Within r2SCAN+rVV10, TlCuAsSe₃ (space group P2₁/m) is found to have a principal EFG component Vzz at the Tl site of -4.66 ×10²¹ V/m², an EFG asymmetry parameter η at the Tl site of 0.05, a principal EFG component Vzz at the Cu site of 3.89 ×10²¹ V/m², an EFG asymmetry parameter η at the Cu site of 0.88, a magnitude of the Cu quadrupole coupling constant of 20.7 MHz and a frequency of the uppermost Cu NQR line of 11.6 MHz.
CaHfTiPt2 (space group I-4m2) was studied in DFT-r2SCAN, where its principal EFG component Vzz at the Ca site equals 1.64 ×10²¹ V/m², its EFG asymmetry parameter η at the Ca site equals 0.00, its magnitude of the Ca quadrupole coupling constant equals 1.62 MHz, its frequency of the uppermost Ca NQR line equals 0.346 MHz and its EFG asymmetry parameter η at the Hf site equals 0.00.
Within r2SCAN+U, Pr2NiO4 (space group P42/ncm) is found to have a principal EFG component Vzz at the Ni site of 10.2 ×10²¹ V/m², an EFG asymmetry parameter η at the Ni site of 0.09, a magnitude of the Ni quadrupole coupling constant of 39.8 MHz and a frequency of the uppermost Ni NQR line of 19.9 MHz.
Within r2SCAN+rVV10, AcOI (space group P4/nmm) is found to have a principal EFG component Vzz at the I site of -3.85 ×10²¹ V/m², an EFG asymmetry parameter η at the I site of 0.00, a magnitude of the I quadrupole coupling constant of 64.1 MHz and a frequency of the uppermost I NQR line of 19.2 MHz.
Sr₆In₂ON (space group Fm3̄m) was studied in r2SCAN+rVV10, where its principal EFG component Vzz at the Sr site equals -12.7 ×10²¹ V/m², its EFG asymmetry parameter η at the Sr site equals 0.03, its magnitude of the Sr quadrupole coupling constant equals 93.9 MHz, its frequency of the uppermost Sr NQR line equals 15.6 MHz, its principal EFG component Vzz at the In site equals 1.35 ×10²¹ V/m² and its EFG asymmetry parameter η at the In site equals 0.00.
Within DFT-r2SCAN, Sc₄MgC₂S (space group P6̄m2) is found to have a principal EFG component Vzz at the Mg site of -1.37 ×10²¹ V/m², an EFG asymmetry parameter η at the Mg site of 0.00, a magnitude of the Mg quadrupole coupling constant of 6.58 MHz, a frequency of the uppermost Mg NQR line of 1.97 MHz, a principal EFG component Vzz at the C site of 0.50 ×10²¹ V/m² and an EFG asymmetry parameter η at the C site of 0.00.
Within DFT-r2SCAN, Ca3Rh2Si4 (space group C2/m) is found to have a principal EFG component Vzz at the Rh site of -6.17 ×10²¹ V/m² and an EFG asymmetry parameter η at the Rh site of 0.16.
Sc₂Cu (space group Cmcm) was studied in DFT-r2SCAN, where its principal EFG component Vzz at the Cu site equals -1.74 ×10²¹ V/m², its EFG asymmetry parameter η at the Cu site equals 0.08, its magnitude of the Cu quadrupole coupling constant equals 9.24 MHz and its frequency of the uppermost Cu NQR line equals 4.62 MHz.
NH₄VP₂O₇ (space group P2₁/c) was studied in r2SCAN+U, where its principal EFG component Vzz at the N site equals 0.96 ×10²¹ V/m², its EFG asymmetry parameter η at the N site equals 0.86, its magnitude of the N quadrupole coupling constant equals 0.477 MHz, its frequency of the uppermost N NQR line equals 0.461 MHz, its principal EFG component Vzz at the V site equals -8.39 ×10²¹ V/m² and its EFG asymmetry parameter η at the V site equals 0.02.
Within DFT-r2SCAN, CaNiSi (space group C2/m) is found to have a principal EFG component Vzz at the Ca site of -1.61 ×10²¹ V/m², an EFG asymmetry parameter η at the Ca site of 0.72, a magnitude of the Ca quadrupole coupling constant of 1.59 MHz, a frequency of the uppermost Ca NQR line of 0.322 MHz, a principal EFG component Vzz at the Ni site of -2.49 ×10²¹ V/m² and an EFG asymmetry parameter η at the Ni site of 0.12.
LiTi₈O₁₆ (space group P1) was studied in r2SCAN+U, where its principal EFG component Vzz at the Li site equals 0.164 ×10²¹ V/m², its EFG asymmetry parameter η at the Li site equals 0.74, its magnitude of the Li quadrupole coupling constant equals 0.158 MHz and its frequency of the uppermost Li NQR line equals 0.086 MHz.
Within DFT-r2SCAN, Ti₄Ir₇Si₆ (space group Im3̄m) is found to have a principal EFG component Vzz at the Ti site of 10.5 ×10²¹ V/m², an EFG asymmetry parameter η at the Ti site of 0.00, a magnitude of the Ti quadrupole coupling constant of 62.9 MHz and a frequency of the uppermost Ti NQR line of 13.5 MHz.
Within DFT-r2SCAN, Ti2Ta2Pt (space group I4/mmm) is found to have a principal EFG component Vzz at the Ti site of 0.62 ×10²¹ V/m², an EFG asymmetry parameter η at the Ti site of 0.00, a magnitude of the Ti quadrupole coupling constant of 3.73 MHz, a frequency of the uppermost Ti NQR line of 0.798 MHz, a principal EFG component Vzz at the Ta site of 14.5 ×10²¹ V/m² and an EFG asymmetry parameter η at the Ta site of 0.00.
RbAgThSe₃ (space group Cmcm) was studied in r2SCAN+rVV10, where its principal EFG component Vzz at the Th site equals 12.0 ×10²¹ V/m², its EFG asymmetry parameter η at the Th site equals 0.97, its magnitude of the Th quadrupole coupling constant equals 904 MHz and its frequency of the uppermost Th NQR line equals 240 MHz.
Ca2NiIrO6 (space group C2/m) was studied in r2SCAN+U, where its principal EFG component Vzz at the Ca site equals -2.82 ×10²¹ V/m², its EFG asymmetry parameter η at the Ca site equals 0.43, its magnitude of the Ca quadrupole coupling constant equals 2.79 MHz, its frequency of the uppermost Ca NQR line equals 0.586 MHz, its principal EFG component Vzz at the Ni site equals 0.53 ×10²¹ V/m² and its EFG asymmetry parameter η at the Ni site equals 0.56.
Within DFT-r2SCAN, TiNb₆In₂ (space group C2/m) is found to have a principal EFG component Vzz at the Ti site of 5.80 ×10²¹ V/m², an EFG asymmetry parameter η at the Ti site of 0.73, a magnitude of the Ti quadrupole coupling constant of 34.6 MHz, a frequency of the uppermost Ti NQR line of 7.00 MHz, a principal EFG component Vzz at the In site of 7.54 ×10²¹ V/m² and an EFG asymmetry parameter η at the In site of 0.07.
Within r2SCAN+rVV10, VSe₂ (space group R3m) is found to have a principal EFG component Vzz at the V site of -5.51 ×10²¹ V/m², an EFG asymmetry parameter η at the V site of 0.00, a magnitude of the V quadrupole coupling constant of 6.93 MHz and a frequency of the uppermost V NQR line of 1.49 MHz.
Within r2SCAN+U, Nb₃VO₈ (space group Cm) is found to have a principal EFG component Vzz at the V site of -1.38 ×10²¹ V/m², an EFG asymmetry parameter η at the V site of 0.35, a magnitude of the V quadrupole coupling constant of 1.73 MHz and a frequency of the uppermost V NQR line of 0.367 MHz.
AgCoSe₂ (space group P2₁/m) was studied in DFT-r2SCAN, where its principal EFG component Vzz at the Ag site equals -17.7 ×10²¹ V/m², its EFG asymmetry parameter η at the Ag site equals 0.04, its principal EFG component Vzz at the Co site equals 3.61 ×10²¹ V/m², its EFG asymmetry parameter η at the Co site equals 0.04, its magnitude of the Co quadrupole coupling constant equals 36.6 MHz and its frequency of the uppermost Co NQR line equals 7.85 MHz.
Within r2SCAN+rVV10, Sr₂CdBiAs (space group Cmc2₁) is found to have a principal EFG component Vzz at the As site of 12.2 ×10²¹ V/m², an EFG asymmetry parameter η at the As site of 0.55, a magnitude of the As quadrupole coupling constant of 91.6 MHz and a frequency of the uppermost As NQR line of 48.1 MHz.
Within DFT-r2SCAN, Sr₂NiPt₄Sb₃ (space group P4̄m2) is found to have a principal EFG component Vzz at the Sr site of 0.64 ×10²¹ V/m², an EFG asymmetry parameter η at the Sr site of 0.47, a magnitude of the Sr quadrupole coupling constant of 4.72 MHz and a frequency of the uppermost Sr NQR line of 0.772 MHz.
Zr₂NbIn (space group P4/mmm) was studied in DFT-r2SCAN, where its principal EFG component Vzz at the Zr site equals 2.47 ×10²¹ V/m², its EFG asymmetry parameter η at the Zr site equals 0.00, its magnitude of the Zr quadrupole coupling constant equals 10.5 MHz, its frequency of the uppermost Zr NQR line equals 3.16 MHz, its principal EFG component Vzz at the Nb site equals 8.37 ×10²¹ V/m² and its EFG asymmetry parameter η at the Nb site equals 0.00.
Within r2SCAN+rVV10, ZrSnSe3S (space group Pmn21) is found to have a principal EFG component Vzz at the Zr site of 5.56 ×10²¹ V/m², an EFG asymmetry parameter η at the Zr site of 0.09, a magnitude of the Zr quadrupole coupling constant of 23.6 MHz, a frequency of the uppermost Zr NQR line of 7.08 MHz, a principal EFG component Vzz at the Sn site of 6.66 ×10²¹ V/m² and an EFG asymmetry parameter η at the Sn site of 0.02.
Within DFT-r2SCAN, Ca2MgPd3Sn4 (space group P-4m2) is found to have a principal EFG component Vzz at the Ca site of 1.38 ×10²¹ V/m², an EFG asymmetry parameter η at the Ca site of 0.06, a magnitude of the Ca quadrupole coupling constant of 1.37 MHz, a frequency of the uppermost Ca NQR line of 0.292 MHz, a principal EFG component Vzz at the Mg site of -0.25 ×10²¹ V/m² and an EFG asymmetry parameter η at the Mg site of 0.00.